Formula; Symmetry; Functional; Js [T]; Spin polarisation P(EF) [%]
Co13Ga3; Amm2, #38; DFT-r2SCAN; 1.38; -35
Ni6RhGa; C2/m; DFT-r2SCAN; 0.53; -62
C3SY8; R-3m, #166; r2SCAN+rVV10; 0.087; -4
LaMo6Se8; R-3, #148; DFT-r2SCAN; 0.025; -14